First-principles data

LiAlSi2 (Imm2)
functional: r²SCAN
energy of formation: -0.12 eV per atom